DFT results

Q: What does r²SCAN+SOC give for Ta4AlSi (space group I422)?
A: The unit cell volume is 198.0 Å³ and the number of formula units Z is 2.

Q: What does r²SCAN+rVV10 give for Bi4In3Ba (space group C2/m)?
A: The cell volume is 521.6 Å³, the number of atoms in the cell is 16 and the volume per atom is 32.60 Å³.

Q: What does PET-OMAD-S+D3(BJ) (machine-learned potential) give for NbSI2 (space group C2) (remark: doubtful: it relaxed to a cell whose proportions differ from the given one's by over 8%)?
A: The cell volume V is 447.2 Å³ and the number of atoms in the cell is 16.

Q: What does PET-OMAD-S (machine-learned potential) give for Al3InSb4 (space group R3m)?
A: The unit cell volume (hexagonal axes) is 729.5 Å³ and the number of formula units Z is 3.

Task: estimate the r2SCAN result for Ga2TeS5 (space group P1) (remark: doubtful: two programs disagree under PBEsol).
Answer: conventional cell volume 210.9 Å³ and number of atoms in the cell 8

Q: What does HSE06 give for PbCO3 (lead carbonate) (space group R32)?
A: The unit-cell volume (hexagonal axes, 15 atoms) is 226.3 Å³.

Q: What does PET-OMAD-S (machine-learned potential) give for Zr2OsCu (space group P4/mmm)?
A: The cell volume is 68.23 Å³ and the number of formula units Z is 1.

Q: What does PBEsol give for orthorhombic lanthanum tantalate?
A: The unit cell volume is 324.2 Å³ and the number of formula units Z is 4.

Task: estimate the HSE06 result for YLiTeSe (space group C2/m).
Answer: unit-cell volume (Z = 4) 442.1 Å³

Q: What does r2SCAN give for Hf3Mg2N5 (space group R-3m)?
A: The volume of the unit cell (hexagonal axes, Z = 3) is 337.2 Å³ and the volume per atom is 11.24 Å³.

Task: estimate the PET-OMat-S (machine-learned potential) result for Co2MoVSi2 (space group P-4m2).
Answer: volume of the unit cell 82.41 Å³ and number of atoms in the cell 6

Task: estimate the mBEEF result for BiCs2F6 (space group P-3m1).
Answer: unit-cell volume 191.8 Å³ and number of formula units Z 1

Task: estimate the r2SCAN result for Ge3P4 (space group P6_3/m).
Answer: unit cell volume (Z = 2) 330.5 Å³ and volume per atom 23.61 Å³

Q: What does MACE-MPA-0 (machine-learned potential) give for Cu2OSe (space group P-6m2)?
A: The unit cell volume is 52.59 Å³ and the number of atoms in the cell is 4.

Task: estimate the r2SCAN result for double perovskite MoCoBa2O6.
Answer: unit-cell volume 523.0 Å³ and number of formula units Z 4

Q: What does PET-OMAD-S+D3(BJ) (machine-learned potential) give for Zn2Cd2SeS3 (space group P1)?
A: The unit-cell volume is 168.6 Å³ and the number of formula units Z is 1.

Q: What does revPBE+D3(BJ) give for Al2CaGe2 (space group P-3m1)?
A: The cell volume (5 atoms) is 102.8 Å³.

Task: estimate the PBE+D3 result for NaZnP (space group P4/nmm).
Answer: cell volume 109.7 Å³ and number of formula units Z 2

Task: estimate the r²SCAN+rVV10 result for RhHg7As16 (space group P1).
Answer: cell volume 595.4 Å³ and number of atoms in the cell 24

Q: What does r²SCAN+rVV10 give for SrGe2P2 (space group P4_2mc)?
A: The cell volume is 465.8 Å³ and the number of atoms in the cell is 20.

Task: estimate the PBE+D3(BJ) result for zinc-blende boron antimonide.
Answer: conventional cell volume (Z = 4) 146.0 Å³

Task: estimate the MACE-MPA-0 (machine-learned potential) result for Al3Ga2InN6 (space group P3m1).
Answer: unit-cell volume 141.6 Å³ and number of formula units Z 1

Q: What does vdW-DF2 give for NbKRb2O4 (space group I-42m)?
A: The unit cell volume (Z = 2) is 393.2 Å³ and the volume per atom is 24.57 Å³.

Q: What does PBEsol give for MgCdZnSe3 (space group P63mc)?
A: The unit cell volume is 306.1 Å³ and the number of formula units Z is 2.

Q: What does HISS give for In4AuPd2 (space group C2/m)?
A: The unit-cell volume (14 atoms) is 301.6 Å³.

Q: What does r2SCAN give for ZnCdMg2Te4 (space group R3m)?
A: The volume of the conventional unit cell (hexagonal axes) is 626.9 Å³ and the number of formula units Z is 3.

Task: estimate the r2SCAN result for L12 Pt3Sn (space group Pm-3m).
Answer: volume of the conventional unit cell 65.24 Å³ and number of formula units Z 1

Task: estimate the r2SCAN result for VPa3Ba4O12 (space group Im-3m).
Answer: unit cell volume 667.6 Å³ and number of atoms in the cell 40

Task: estimate the HSE06 result for ZnCdGe2O6 (space group R3).
Answer: cell volume (hexagonal axes) 319.2 Å³ and number of atoms in the cell 30

Task: estimate the r²SCAN+D3(BJ)-ATM result for ZrICl (space group Cm).
Answer: unit cell volume (Z = 4) 346.4 Å³ and volume per atom 28.86 Å³

Q: What does PBEsol give for GaY3O (space group Cmcm)?
A: The unit cell volume is 407.1 Å³, the number of atoms in the cell is 20 and the volume per atom is 20.36 Å³.

Task: estimate the PET-OMat-S (machine-learned potential) result for Ni (nickel).
Answer: volume of the unit cell (4 atoms) 43.06 Å³